PBEsol run on CaBiO2Br [P2_1/m, No. 11] finished: unit cell volume (Z = 2) = 193.3 Å³, volume per atom = 19.33 Å³